{"compound": "tetragonal NaBa2Sr2SiS4", "space_group": "#82", "method": "r2SCAN meta-GGA", "ΔE vs. competing phases [meV per atom]": 53, "E_coh [eV per atom]": 4.44}
{"compound": "trigonal Ag2InAlO4", "space_group": "#164", "method": "r2SCAN shifted to the HSE06 gap", "index of refraction at 589 nm for light polarized perpendicular to the c-axis": 2.29, "c-axis refractive index at 589 nm": 2.20}